Computed values

Compound  Symmetry  Case  lab value  Theory  Remark  Result
CaAg2GeS4  I-42m  uniaxial [001] strain of -1%  -  PBEsol  -  calculated E_g 0.00 eV
lanthanum bismuth oxide (LaBiO3)  R3c  -  -  r2SCAN  -  average Bader charge of La 2.14 e; average Bader charge of Bi 1.83 e; average Bader charge of O -1.32 e
La-Au-Zn compound LaAuZn3  I4mm  -  -  r2SCAN  -  unscreened Drude plasma energy 5.13 eV; smallest principal value of unscreened ħω_p 4.51 eV; position of the lowest plasmon resonance 11.68 eV; plasmonic FOM (−Re ε/Im ε) at 633 nm 0.70; percentage of solar radiation absorbed by an opaque slab 32 %; luminous transmittance of a 10 nm thick film 33 %
LiPtSbS3  P212121  (011) slab  -  r2SCAN+rVV10  -  surface energy per unit area 0.45 J/m^2
BiSb3Te3S3  Cm  -  -  r2SCAN + SOC  The undoped crystal's own electrons and holes change the coefficient by 10 μV/K or more up to 10¹⁸ per cm³ at 300 K, up to 10¹⁹ at 600 K and up to 10¹⁹ at 900 K, and the second set's often at heavier doping and lower temperature too. Those values, of which some even have their sign reversed, hang on the gap, and on giving electrons and holes the same relaxation time. r2SCAN usually makes a gap too narrow. HSE06 gives these bands a gap of 0.27 eV  intrinsic Seebeck coefficient along the direction of highest electrical conductivity at 300 K -46 uV/K; intrinsic Seebeck coefficient along the direction of highest electrical conductivity at 600 K -44 uV/K; intrinsic Seebeck coefficient along the direction of highest electrical conductivity at 900 K -46 uV/K; thermopower S at 300 K (undoped, direction of second-highest electrical conductivity) -66 uV/K; thermopower S at 600 K (undoped, direction of second-highest electrical conductivity) -58 uV/K; thermopower S at 900 K (undoped, direction of second-highest electrical conductivity) -56 uV/K
Y3Mg3CuAg2  P-62m  -  -  r2SCAN  -  number of electrons in occupied 4d states per Y atom 2.3; occupied Y 4d band center relative to the Fermi level -1.56 eV; number of electrons in occupied 3d states per Cu atom 9.8; occupied Cu 3d band center relative to the Fermi level -3.11 eV; number of electrons in occupied 4d states per Ag atom 9.7; occupied Ag 4d band center relative to the Fermi level -5.38 eV
PdSi3P2  P1  -  -  r2SCAN + SOC  The undoped crystal's own electrons and holes change the coefficient by 10 μV/K or more up to 10¹⁸ per cm³ at 300 K, up to 10¹⁹ at 600 K and up to 10²⁰ at 900 K, and the second set's often at heavier doping and lower temperature too. Those values, of which some even have their sign reversed, hang on the gap, and on giving electrons and holes the same relaxation time. r2SCAN usually makes a gap too narrow. HSE06 gives these bands a gap of 0.35 eV  intrinsic conductivity per unit relaxation time (σ/τ) along the best-conducting principal axis at T = 300 K 0.29 ×10¹⁸ per Ω m s; intrinsic conductivity per unit relaxation time (σ/τ) along the best-conducting principal axis at T = 600 K 2.4 ×10¹⁸ per Ω m s; intrinsic conductivity per unit relaxation time (σ/τ) along the best-conducting principal axis at T = 900 K 6.6 ×10¹⁸ per Ω m s; second-largest eigenvalue of the σ/τ tensor at zero doping and 300 K 0.25 ×10¹⁸ per Ω m s; second-largest eigenvalue of the σ/τ tensor at zero doping and 600 K 2.0 ×10¹⁸ per Ω m s; second-largest eigenvalue of the σ/τ tensor at zero doping and 900 K 4.9 ×10¹⁸ per Ω m s
Cr-Fe-Ir compound CrFe2Ir9  P4/mmm  -  -  r2SCAN  -  calculated energy gap including spin-orbit interaction 0.00 eV
PbInTiI6  P1  -  -  r2SCAN+U+rVV10  -  density of states effective mass for electrons 6.7 mₑ; effective density of states in the conduction band at 300 K 4.3e+20 cm^-3; spacing of the two lowest conduction bands in the spin channel of the CBM 0.02 eV; ΔE from CBM to opposite-spin CBM 0.63 eV; hole effective mass m_p* 1.8 mₑ; valence band DOS mass 3.0 mₑ
brookite (titanium(IV) oxide)  -  -  band gap = 3.0 eV (brookite)  AM05  -  calculated E_g 2.32 eV
calcium gallium nitride (Ca3GaN)  Pm-3m  -  -  r2SCAN  -  N(E_F) 0.61 per eV per atom
Nb2Ni3Ge  P63/mmc  -  -  r2SCAN  -  N(E_F) 0.52 per eV per atom
amorphous 20.1Al2O3·18.8Ta2O5·34.7HfO2·26.4SiO2  -  -  -  r2SCAN+rVV10  a learned potential made the glass  ⟨Z*⟩ of Al 3.01 e; ⟨Z*⟩ of Hf 4.76 e; ⟨Z*⟩ of O -2.12 e; ⟨Z*⟩ of Si 3.54 e; ⟨Z*⟩ of Ta 5.38 e
Ba-Mg-Au compound BaMgAu  P-6m2  neutral C interstitial defect (C(i)), 24 atoms per supercell  -  r2SCAN  -  density of electronic states g(E) within roughly 0.4 eV on either side of the Fermi level 0.618 states/eV per atom
Mo-Mn compound MoMn2  Fd-3m  -  -  r2SCAN  -  heat of formation 0.13 eV atom⁻¹
titanium tungsten nitride (TiWN2)  P3m1  -  -  MACE-MPA-0 (machine-learned potential)  doubtful: it relaxed to a cell whose proportions differ from the given one's by over 8%  average volume per atom 11.7 Å³ per atom